Computed values

[r2SCAN with HSE06 band edges] NaVO2F2 in P21, Mg on Na's site, in the growth that favours it most (remark: further charges may be stable): defect formation energy ΔHD,q (q = +1, EF = EV) = -2.25 eV, defect formation energy ΔHD,q (q = 0, EF = EV) = 0.43 eV
[r2SCAN with HSE06 band edges] KBePO4 in Pna21, C on O's site, site 4a at 0.01 0.59 0.01, in the growth that favours it most: defect formation energy ΔHD,q (q = +2, EF = EV) = -1.00 eV, defect formation energy ΔHD,q (q = +1, EF = EV) = 0.61 eV, defect formation energy ΔHD,q (q = 0, EF = EV) = 4.60 eV, defect formation energy ΔHD,q (q = -1, EF = EV) = 8.87 eV, defect formation energy ΔHD,q (q = -2, EF = EV) = 14.95 eV
[r2SCAN with HSE06 band edges] magnesium aluminum titanium oxide MgAl₂TiO₆ in R3, beryllium-on-aluminum substitution, 3a site (0, 0, 0.21), most favorable growth conditions for the defect: defect formation energy ΔHD,q (q = 0, EF = EV) = 2.39 eV, defect formation energy ΔHD,q (q = -1, EF = EV) = 3.64 eV
[r2SCAN with HSE06 band edges] strontium zinc nitride Sr₂ZnN₂ in I4/mmm, lanthanum-on-strontium substitution, under the most favorable growth conditions for the defect (remark: further charges may be stable): defect formation energy ΔHD,q (q = +1, EF = EV) = -1.06 eV
[r2SCAN with HSE06 band edges] Mg1 O4 Se1 in Pnma, carbon-on-oxygen substitution, defect on 8d at 0.12, 0.05, 0.33, atomic chemical potentials from the phases the material would decompose to (remark: further charges may be stable): defect formation energy ΔHD,q (q = +3, EF = EV) = 0.32 eV, defect formation energy ΔHD,q (q = +2, EF = EV) = 0.09 eV, defect formation energy ΔHD,q (q = +1, EF = EV) = 2.59 eV, defect formation energy ΔHD,q (q = 0, EF = EV) = 7.05 eV, defect formation energy ΔHD,q (q = -1, EF = EV) = 11.70 eV, defect formation energy ΔHD,q (q = -2, EF = EV) = 15.90 eV
[r2SCAN+rVV10 with HSE06 band edges] magnesium cadmium telluride MgCdTe₂ in Cm, magnesium vacancy defect, 2a site (0.25, 0, 0.75), most favorable growth conditions for the defect (remark: further charges may be stable): defect formation energy ΔHD,q (q = +2, EF = EV) = 1.54 eV, defect formation energy ΔHD,q (q = 0, EF = EV) = 2.29 eV, defect formation energy ΔHD,q (q = -1, EF = EV) = 2.66 eV, defect formation energy ΔHD,q (q = -2, EF = EV) = 3.72 eV
[r2SCAN with HSE06 band edges] magnesium zinc selenide MgZn₃Se₄ in I-42m, selenium vacancy defect, under the most favorable growth conditions for the defect: defect formation energy ΔHD,q (q = +2, EF = EV) = -0.77 eV, defect formation energy ΔHD,q (q = +1, EF = EV) = 1.04 eV, defect formation energy ΔHD,q (q = 0, EF = EV) = 2.38 eV, defect formation energy ΔHD,q (q = -1, EF = EV) = 4.94 eV, defect formation energy ΔHD,q (q = -2, EF = EV) = 7.63 eV
[r2SCAN+rVV10 with HSE06 band edges] Ba2 Ge1 P2 in P2₁/c, barium vacancy defect, Wyck. 4e, frac. coords 0.48 0.66 0.1, defect's lowest-energy growth limit: defect formation energy ΔHD,q (q = +2, EF = EV) = 1.30 eV, defect formation energy ΔHD,q (q = -2, EF = EV) = 2.57 eV
[r2SCAN with HSE06 band edges] barium aluminum sulfide BaAl₄S₇ in Pmn2₁, antisite aluminum on the sulfur sublattice, 4b site (0.25, 0.17, 0.03), under growth conditions most favorable to the defect (remark: further charges may be stable): defect formation energy ΔHD,q (q = -3, EF = EV) = 12.71 eV
[r2SCAN with HSE06 band edges] Cu2 Hg1 S3 Se1 Sn1 in Cm, erbium-on-mercury substitution, under the most favorable growth conditions for the defect: defect formation energy ΔHD,q (q = +1, EF = EV) = 0.66 eV, defect formation energy ΔHD,q (q = 0, EF = EV) = 1.27 eV
[r2SCAN with HSE06 band edges] ZnSeO3 in Pnma, C on O's site, site 8d at 0.19 0.08 0.37, in the growth that favours it most (remark: further charges may be stable): defect formation energy ΔHD,q (q = -2, EF = EV) = 12.41 eV
[r2SCAN with HSE06 band edges] novgorodovaite (Ca₂(C₂O₄)Cl₂·2H₂O), sulfur-on-oxygen substitution, chemical potentials from equilibrium with the compound's decomposition products, position 8j, (x, y, z) = (0.11, 0.32, 0.99) (remark: further charges may be stable): defect formation energy ΔHD,q (q = +1, EF = EV) = 0.73 eV, defect formation energy ΔHD,q (q = 0, EF = EV) = 1.98 eV
[r2SCAN+rVV10 with HSE06 band edges] magnesium cadmium selenide MgCdSe₂ in P-4m2, selenium vacancy defect, under the most favorable growth conditions for the defect (remark: further charges may be stable): defect formation energy ΔHD,q (q = +2, EF = EV) = -0.52 eV, defect formation energy ΔHD,q (q = +1, EF = EV) = 1.10 eV, defect formation energy ΔHD,q (q = 0, EF = EV) = 1.94 eV
[r2SCAN+rVV10 with HSE06 band edges] S3 Sn2 Te1 in C2/m, antisite tellurium on the tin sublattice, Wyckoff site 4g, x = 0, y = 0.25, z = 0, growth conditions minimizing the defect's E_form (remark: further charges may be stable): defect formation energy ΔHD,q (q = 0, EF = EV) = 0.59 eV
[r2SCAN with HSE06 band edges] Mg2TaN3 in C2/m, C on N's site, site 4i at 0.23 0 0.74, in the growth that favours it most (remark: further charges may be stable): defect formation energy ΔHD,q (q = 0, EF = EV) = 2.39 eV, defect formation energy ΔHD,q (q = -1, EF = EV) = 2.61 eV
[r2SCAN with HSE06 band edges] calcium palladium oxide Ca₂PdO₄ in Pbam, lithium-on-calcium substitution, in equilibrium with the host's decomposition products (remark: further charges may be stable): defect formation energy ΔHD,q (q = +1, EF = EV) = 1.90 eV, defect formation energy ΔHD,q (q = 0, EF = EV) = 1.65 eV, defect formation energy ΔHD,q (q = -1, EF = EV) = 2.12 eV
[r2SCAN with HSE06 band edges] Ge2 In6 O9 Pt1 in Fm-3m, oxygen interstitial, under the most favorable growth conditions for the defect: defect formation energy ΔHD,q (q = +1, EF = EV) = 1.81 eV, defect formation energy ΔHD,q (q = 0, EF = EV) = 2.66 eV, defect formation energy ΔHD,q (q = -1, EF = EV) = 4.25 eV
[r2SCAN with HSE06 band edges] silver zinc gallium sulfide AgZnGaS₃ in Cm, hydrogen interstitial, under the most favorable growth conditions for the defect: defect formation energy ΔHD,q (q = +1, EF = EV) = 0.38 eV, defect formation energy ΔHD,q (q = -1, EF = EV) = 3.51 eV
[r2SCAN+rVV10 with HSE06 band edges] Ag2BeSnSe4 in I-42m, Sn on Be's site, in the growth that favours it most (remark: further charges may be stable): defect formation energy ΔHD,q (q = +2, EF = EV) = 0.23 eV, defect formation energy ΔHD,q (q = 0, EF = EV) = 1.36 eV
[r2SCAN with HSE06 band edges] Co3InSnS2 in R-3m, Br on S's site, in the growth that favours it most: defect formation energy ΔHD,q (q = +1, EF = EV) = 1.24 eV, defect formation energy ΔHD,q (q = 0, EF = EV) = 1.95 eV
[r2SCAN with HSE06 band edges] Zn₂SiO₄-III in Pnma, nitrogen-on-oxygen substitution, 4c position, (x, y, z) = (0.06, 0.25, 0.24), growth chemical potentials minimizing the defect's E_form: defect formation energy ΔHD,q (q = +1, EF = EV) = 1.98 eV, defect formation energy ΔHD,q (q = 0, EF = EV) = 2.15 eV, defect formation energy ΔHD,q (q = -1, EF = EV) = 5.19 eV
[r2SCAN with HSE06 band edges] indium aluminum phosphide InAl₂P₃ in Cc, cobalt-on-indium substitution, under the most favorable growth conditions for the defect: defect formation energy ΔHD,q (q = +2, EF = EV) = 2.12 eV, defect formation energy ΔHD,q (q = +1, EF = EV) = 1.80 eV, defect formation energy ΔHD,q (q = 0, EF = EV) = 2.11 eV, defect formation energy ΔHD,q (q = -1, EF = EV) = 2.86 eV, defect formation energy ΔHD,q (q = -2, EF = EV) = 5.23 eV
[r2SCAN+rVV10 with HSE06 band edges] bismuth indium selenide BiIn₂Se₄ in P4/nnc, hydrogen interstitial, under the most favorable growth conditions for the defect: defect formation energy ΔHD,q (q = +1, EF = EV) = 0.39 eV, defect formation energy ΔHD,q (q = 0, EF = EV) = 1.64 eV, defect formation energy ΔHD,q (q = -1, EF = EV) = 3.34 eV
[r2SCAN with HSE06 band edges] Be5Te3Se2 in I-4m2, N on Se's site, in the growth that favours it most: defect formation energy ΔHD,q (q = 0, EF = EV) = 2.61 eV, defect formation energy ΔHD,q (q = -1, EF = EV) = 2.72 eV
[r2SCAN with HSE06 band edges] barium magnesium oxide BaMgO₂ in P4/nmm, aluminum-on-magnesium substitution, under the most favorable growth conditions for the defect: defect formation energy ΔHD,q (q = +1, EF = EV) = -3.27 eV, defect formation energy ΔHD,q (q = 0, EF = EV) = 0.90 eV
[r2SCAN+rVV10 with HSE06 band edges] HgCd2S3 in Cc, Hg vacancy, in the growth that favours it most (remark: further charges may be stable): defect formation energy ΔHD,q (q = +2, EF = EV) = 1.30 eV, defect formation energy ΔHD,q (q = 0, EF = EV) = 2.36 eV, defect formation energy ΔHD,q (q = -1, EF = EV) = 3.00 eV, defect formation energy ΔHD,q (q = -2, EF = EV) = 3.69 eV
[r2SCAN+rVV10 with HSE06 band edges] AgCuCdSiTe4 in I-4, Mg on Cu's site, in the growth that favours it most: defect formation energy ΔHD,q (q = +1, EF = EV) = 0.17 eV, defect formation energy ΔHD,q (q = 0, EF = EV) = 1.32 eV
[r2SCAN with HSE06 band edges] Mg2GeS4 in Pnma, S on Ge's site, in the growth that favours it most: defect formation energy ΔHD,q (q = +2, EF = EV) = -0.58 eV, defect formation energy ΔHD,q (q = +1, EF = EV) = 0.98 eV, defect formation energy ΔHD,q (q = 0, EF = EV) = 2.17 eV, defect formation energy ΔHD,q (q = -1, EF = EV) = 4.45 eV, defect formation energy ΔHD,q (q = -2, EF = EV) = 7.02 eV
[r2SCAN with HSE06 band edges] indium aluminum nitride InAl₃N₄ in Cm, antisite aluminum on the indium sublattice, in equilibrium with the host's decomposition products (remark: Its formation energy is below zero at every Fermi level, so either the crystal takes up this defect in bulk, or a competing phase that would limit it isn't listed): defect formation energy ΔHD,q (q = 0, EF = EV) = -0.70 eV
[r2SCAN+rVV10 with HSE06 band edges] magnesium mercury cadmium selenide MgHgCd₂Se₄ in I-42m, magnesium vacancy defect, under the most favorable growth conditions for the defect (remark: further charges may be stable): defect formation energy ΔHD,q (q = +4, EF = EV) = 1.21 eV, defect formation energy ΔHD,q (q = +2, EF = EV) = 0.81 eV, defect formation energy ΔHD,q (q = 0, EF = EV) = 1.68 eV, defect formation energy ΔHD,q (q = -2, EF = EV) = 3.36 eV
[r2SCAN with HSE06 band edges] HfSiO4 in I41/amd, interstitial C, in the growth that favours it most (remark: further charges may be stable): defect formation energy ΔHD,q (q = +1, EF = EV) = 3.99 eV, defect formation energy ΔHD,q (q = 0, EF = EV) = 6.99 eV, defect formation energy ΔHD,q (q = -1, EF = EV) = 11.05 eV, defect formation energy ΔHD,q (q = -2, EF = EV) = 15.72 eV
[r2SCAN with HSE06 band edges] calcium magnesium boride CaMgB₁₄ in Imma, carbon-on-boron substitution, 8h site at (0, 0.14, 0.38), under the most favorable growth conditions for the defect: defect formation energy ΔHD,q (q = +1, EF = EV) = 0.44 eV, defect formation energy ΔHD,q (q = 0, EF = EV) = 2.18 eV